According to r²SCAN, HfFeAl5 [P4/mmm] has a theoretical band gap of 0.00 eV.

At the SevenNet-0 (machine-learned potential) level, Lu3GaSiGe3O14 [C2/m] shows a volume of 10.5 Å³/atom.

At the r²SCAN level, La2Ir3Pd2B4 [Fmmm] (remark: metallic, and in good metals electrons carry most of the heat) shows a bulk over shear modulus of 2.71, a longitudinal sound speed of 4.99 km/s, a transverse sound speed of 2.48 km/s, a mean sound speed of 2.78 km/s, a Debye temperature of 338 K and a minimum lattice thermal conductivity of 0.92 W/(m K).

At the r²SCAN level, Ca2Ni4Sb3As [P-4m2] shows a width of hyperbolic range of 0.00 eV and a mean interband ε2 from 800 to 2500 nm of 33.

At the r²SCAN level, Sc4InSnC2 [P-6m2] shows a field gradient Vzz (In) of -31.8 ×10²¹ V/m², a field gradient's asymmetry (In) of 0.00, a quadrupole coupling size (In) of 594 MHz, a highest NQR line (In) of 98.9 MHz, a field gradient Vzz (Sn) of -37.4 ×10²¹ V/m² and a field gradient's asymmetry (Sn) of 0.00.

According to r²SCAN, VZnGa [P4/nmm] has an absorption of a small sphere in water (400 to 700 nm) of 7.2 μm²/μm³ and an absorption of a small sphere in water (700 to 1350 nm) of 2.6 μm²/μm³.

According to r2SCAN+rVV10, Ta2N(0001) on rhombohedral MoS2(0001) has a shortest distance across of 2.46 Å and an interface dipole of -0.0632 eV.

At the r²SCAN level, SrAg2SiSeS3 [P1] shows an elastic constant (C11) of 74.2 GPa, an elastic constant (C12) of 44.1 GPa, an elastic constant (C13) of 30.7 GPa, an elastic constant (C22) of 94.1 GPa, an elastic constant (C23) of 35.5 GPa and an elastic constant (C33) of 62.6 GPa.

According to r2SCAN+rVV10, RbPH2Cl8 [P-1] has a volume of 22.7 Å³/atom.

At the HSE06 + SOC level, Ag2CdSnSe3S [Cm] shows a undoped Seebeck coefficient with scattering by density of states (600 K) of -676 μV/K and a undoped Seebeck coefficient with scattering by density of states (900 K) of -445 μV/K.

According to HSE06 + SOC, holes in TaSe3 [P21/m] has a Seebeck coefficient at 900 K (doping 1e+18 per cm³) of 2 μV/K, a Seebeck coefficient at 900 K (doping 1e+19 per cm³) of 5 μV/K, a Seebeck coefficient at 900 K (doping 1e+20 per cm³) of 27 μV/K and a Seebeck coefficient at 900 K (doping 1e+21 per cm³) of 72 μV/K.

At the r²SCAN level, LaRh6Sn3Si [P-6m2] shows a field gradient Vzz (La) of -4.25 ×10²¹ V/m², a field gradient's asymmetry (La) of 0.00, a quadrupole coupling size (La) of 21.2 MHz, a highest NQR line (La) of 4.53 MHz, a field gradient Vzz (Sn) of 12.0 ×10²¹ V/m² and a field gradient's asymmetry (Sn) of 0.56.

At the r²SCAN level, Mg2AuGa8 [P4/mmm] shows a width of hyperbolic range of 0.00 eV and a mean interband ε2 from 800 to 2500 nm of 84.

According to HSE, CoPtCrO6 [C2/c] has a theoretical gap of one spin of 4.20 eV.

According to r²SCAN, the (001) surface of Ca3MgPd3 [Cmcm] (CaPd termination above Ca and, on the other side, Ca termination above Pd) has a mean surface energy of 0.90 J/m² and a mean tensile surface stress averaged over directions of 0.7 N/m.

At the r2SCAN+U level, Li6Mn5SbO12 [C2] shows a volume of 10.4 Å³/atom.

At the r2SCAN+rVV10 with HSE06 band edges level, a Cd vacancy defect (VCd) in chalcopyrite CdSnP2 [I-42d] (in the growth that favours it most) (remark: further charges may be stable) shows a formation energy with Fermi level at valence band top (charge +2) of 1.66 eV, a formation energy with Fermi level at valence band top (charge +1) of 1.95 eV, a formation energy with Fermi level at valence band top (charge 0) of 2.49 eV and a formation energy with Fermi level at valence band top (charge -2) of 3.40 eV.

According to r²SCAN, SrGaPaO5 [C2/c] has a nearest neighbours (Ga–O) of 1.85 Å, a nearest neighbours (Pa–O) of 2.14 Å and a nearest neighbours (Sr–O) of 2.44 Å.

According to r²SCAN, AgCuHgSnS4 [I-4] has an electrons per atom (filled shells, Sn 5s) of 1.2, a band centre from the Fermi level (filled shells, Sn 5s) of -9.05 eV, an electrons per atom (filled shells, Sn 5p) of 1.9, an electrons per atom (filled shells, S 3p) of 4.8 and a band centre from the Fermi level (filled shells, S 3p) of -3.65 eV.

At the r²SCAN level, CoPt3 [R-3m] shows a theoretical band gap of 0.00 eV.

According to r²SCAN, Sc3ZnAl3 [Imm2] has a mean Bader basin volume (Sc) of 13.2 Å³, a mean Bader basin volume (Zn) of 24.2 Å³ and a mean Bader basin volume (Al) of 23.2 Å³.

According to r²SCAN, La5Pd2As [I4/mcm] has an electrons per atom (filled shells, La 5d) of 2.1, a band centre from the Fermi level (filled shells, La 5d) of -1.81 eV, an electrons per atom (filled shells, La 4f) of 0.2, a band centre from the Fermi level (filled shells, La 4f) of -1.73 eV, an electrons per atom (filled shells, Pd 4d) of 9.1 and a band centre from the Fermi level (filled shells, Pd 4d) of -3.56 eV.

At the r²SCAN level, monoclinic Cu2SiS3 (remark: signs depend on the cell's orientation) shows a piezoelectric stress coefficient (e11) of 0.14 C/m², a piezoelectric stress coefficient (e12) of -0.05 C/m², a piezoelectric stress coefficient (e13) of -0.03 C/m², a piezoelectric stress coefficient (e15) of -0.05 C/m², a piezoelectric stress coefficient (e24) of -0.06 C/m² and a piezoelectric stress coefficient (e26) of -0.08 C/m².

At the r²SCAN level, Au4GaBi2Sb [P2/m] shows a states at the Fermi level of 0.40 per eV per atom.

According to r2SCAN+rVV10, non-crystalline antimony-tellurium-selenium (50 at.% Sb, 25 at.% Te and 25 at.% Se) (remark: a learned potential made the glass; its conductivities tend to be high) has a Cahill-Pohl minimum thermal conductivity at 300 K of 0.25 W/(m K), a Cahill-Pohl minimum thermal conductivity at high temperature of 0.25 W/(m K), a longitudinal speed of sound of 2.24 km/s and a transverse speed of sound of 1.19 km/s.

At the r2SCAN+rVV10 level, Al(100) on AlInN2(010) [wurtzite (10-10)] shows a shortest distance across of 1.89 Å and an interface dipole of 0.483 eV.

According to r²SCAN, TiTaCrRh [P4mm] has an elastic constant (C11) of 362 GPa, an elastic constant (C12) of 152 GPa, an elastic constant (C13) of 139 GPa, an elastic constant (C33) of 375 GPa, an elastic constant (C44) of 47.6 GPa and an elastic constant (C66) of 62.7 GPa.

At the r2SCAN+rVV10 shifted to the HSE06 gap level, AuInSe2 [I-42m] shows a theoretical onset above band gap of 0.44 eV, an onset of direct absorption at 10 per μm of 3.13 eV, a direct absorption at 589 nm of 0.00 per μm and an efficiency of an ideal solar cell 0.5 μm thick by direct absorption of 6.2 %.

At the r²SCAN level, MgTaCoZn [F-43m] shows a volume of 14.1 Å³/atom.

At the r2SCAN + SOC level, Y2RhSbO7 [Imma] shows a undoped conductivity over relaxation time (900 K) of 0.0013 ×10¹⁸ per Ω m s.

At the r2SCAN with HSE06 band edges level, a Mo substitutional on Sb (MoSb) in BaSb2O6 [P-31m] (in the growth that favours it most) shows a formation energy with Fermi level in mid gap of 0.49 eV.

At the r²SCAN level, V6Mo5Sn [Immm] shows a colour CIELAB (L*) of 81, a colour CIELAB (a*) of 2, a colour CIELAB (b*) of 0.00 and a colour CIELAB (C*) of 2.